First-principles data

According to G0W0 with the Bethe-Salpeter equation (from r2SCAN), pseudobrookite Sc2TiO5 has a lowest direct excitonic transition energy from G₀W₀ and the Bethe–Salpeter equation of 4.43 eV and a calculated exciton binding energy Eb accounted for in the optical band gap of 1.06 eV.